First-principles data

Compound  Space group  Functional  Result
anti-K2NiF4-type Ca₄Sb₂O  -  r2SCAN  volume of the conventional unit cell (Z = 2) 357.4 Å³
In₈P₇As  F-43m  r2SCAN  volume of the conventional unit cell 1670 Å³; number of formula units Z 4
Nb4RuPt3  Pmmm  r2SCAN  volume of the conventional unit cell 128.2 Å³; number of atoms in the cell 8
rhombohedral Sb  -  r2SCAN  volume of the conventional unit cell (hexagonal axes) 188.9 Å³; number of atoms in the cell 6; volume per atom 31.49 Å³
MgZn₃Cd₂S₂Se₄  Cm  PET-OMAD-S (machine-learned potential)  volume of the conventional unit cell 567.4 Å³; number of atoms in the cell 24
CdPb₃Se₃Te  R3m  mBEEF  volume of the conventional unit cell (hexagonal axes) 829.1 Å³; number of formula units Z 3
Ba₃LaSb₃  R3c  r²SCAN+rVV10  volume of the conventional unit cell (hexagonal axes) 1620 Å³; number of formula units Z 6
MgCd₂BiClI₂  Pm  r²SCAN+SOC  volume of the conventional unit cell (Z = 1) 274.9 Å³; volume per atom 39.26 Å³
CsCl-type NiAl  -  EAM (force field)  volume of the conventional unit cell (Z = 1) 26.65 Å³
CaY₃  P4/mmm  r2SCAN  volume of the conventional unit cell 141.7 Å³; number of formula units Z 1
TaAl₃  Pmmn  r2SCAN  volume of the conventional unit cell (24 atoms) 376.1 Å³
InAlF₆  Fm-3m  r2SCAN  volume of the conventional unit cell 462.4 Å³; number of formula units Z 4